DFT results

Q: What does r2SCAN meta-GGA give for Ba2FeS3 [Pnma]?
A: The mean spins with what they induce (Fe) is 3.92 μB.

Task: estimate the r2SCAN+rVV10 shifted to the HSE06 gap result for K₂Li₂NpTe₄ [C2/m].
Answer: refractive index at long wavelengths 2.52, electronic permittivity 6.35, refractive index at 589 nm 2.56, birefringence at long wavelengths 0.135, birefringence at 589 nm 0.410 and onset of direct absorption at 1 per μm 1.61 eV

Q: What does r2SCAN, from the Fermi surface give for nickel ditelluride [Pnma]?
A: The mean plasma frequency is 3.83 eV.

Task: estimate the r2SCAN meta-GGA result for K₂SrNb₆F₁₈ [R3̄].
Answer: mean Bader basin volume (K) 20.2 Å³, mean Bader basin volume (Sr) 17.4 Å³, mean Bader basin volume (Nb) 12.3 Å³ and mean Bader basin volume (F) 15.3 Å³

Q: What does r2SCAN meta-GGA give for Rh5Ir3 [Pmm2]?
A: The mean Bader basin volume (Rh) is 13.5 Å³ and the mean Bader basin volume (Ir) is 14.6 Å³.

Q: What does r2SCAN meta-GGA give for lithium orthovanadate [Pmn2₁] (calculated at 300 K)?
A: The frequency below which heat is carried in 100 nm grains (50%) is 114 cm-1 and the frequency below which heat is carried in 100 nm grains (90%) is 260 cm-1.

Q: What does r2SCAN meta-GGA give for Ba2BiTaO6 [C2/m] (+1.5% biaxial strain in the (010) plane)?
A: The mean electron mass is 0.51 electron masses.

Task: estimate the r2SCAN meta-GGA result for MgRhZn₂ [P4/mmm].
Answer: reflectance (450 nm) 39 %, reflectance (550 nm) 40 %, reflectance (633 nm) 58 % and reflectance (650 nm) 62 %

Task: estimate the r2SCAN + spin-orbit coupling result for holes in Ca3Sn2O7 [Cmcm].
Answer: highest power factor over relaxation time (300 K) 7.9 ×10¹⁰ W/(m K² s), highest power factor over relaxation time (600 K) 15 ×10¹⁰ W/(m K² s) and highest power factor over relaxation time (900 K) 19 ×10¹⁰ W/(m K² s)

Q: What does r2SCAN+rVV10 give for C₁₀H₁₃N₂O₇Re [P1̄]?
A: The computed least direct gap with spin-orbit coupling is 3.86 eV.

Task: estimate the r2SCAN+rVV10 result for RbNaMg₂Sb₂ [P4mm].
Answer: electron density of states mass 0.22 m_e, effective density of conduction states at 300 K 2.6e+18 per cm³, distance to the next conduction band 0.46 eV, hole mass 0.59 m_e, hole density of states mass 3.7 m_e and effective density of valence states at 300 K 1.8e+20 per cm³

Task: estimate the r2SCAN + spin-orbit coupling result for KLiCrCl₆ [C2].
Answer: magnetic anisotropy constant 0.011 MJ/m³ and spin magnetisation 0.10 T

Task: estimate the r2SCAN meta-GGA result for MgNb5Rh6 [P2/m].
Answer: energy of formation -0.4 eV per atom

Q: What does r2SCAN meta-GGA give for Ca₂NI [P6₃/mmc]?
A: The mean electron mass is 0.74 electron masses.

Task: estimate the GGA-PBEsol result for a neutral S vacancy (next to 1 Cr and 2 In) in a sheet of InCrS3 (20-atom cell) (remark: doubtful: this method may have relaxed the cell to another structure than the given one).
Answer: electron affinity 5.4 eV

Task: estimate the r2SCAN meta-GGA result for MoPt₅ [Cmmm].
Answer: energy of formation -0.2 eV per atom

Task: estimate the r2SCAN+rVV10 result for C₂₈H₂₄N₂O₂S [C2].
Answer: volume 9 Å³ per atom

Q: What does r2SCAN+rVV10 with HSE06 band edges give for a chlorine-for-sulfur substitution in B1 barium sulfide?
A: The transition level above valence band (+1/0) is 3.08 eV and the transition level below conduction band (+1/0) is 0.04 eV.

Q: What does r2SCAN meta-GGA give for Heusler Co₂MnGe?
A: The shear modulus is 108 GPa, the Young's modulus is 277 GPa, the Poisson ratio is 0.28, the density is 8.87 g/cm³, the hydrostatic bulk modulus is 213 GPa and the universal anisotropy index is 0.68.

Task: estimate the r2SCAN+rVV10 result for LiIn₃Al₂As₄Te₂ [P4̄m2].
Answer: bulk modulus 49 GPa

Task: estimate the HSE06 hybrid DFT result for a (112̄0)-oriented LiBaBi surface [P6₃/mmc] (film thickness 7.5 Å).
Answer: surface energy 0.7 J/m²

Task: estimate the r2SCAN meta-GGA result for Ti₂CuH₂ [I4/mmm].
Answer: states at the Fermi level per eV per atom of its element (Ti 3d) 1.05, states at the Fermi level per eV per atom of its element (Cu 3d) 0.11 and states at the Fermi level per eV per atom of its element (H 1s) 0.008

Q: What does r2SCAN meta-GGA give for DyNiSb [F4̄3m] (remark: signs depend on the cell's orientation)?
A: The piezoelectric stress coefficient (e14) is 0.35 C/m².

Q: What does r2SCAN+rVV10 give for CuGa5Te8 [C2]?
A: The distance to the next valence band is 0.02 eV.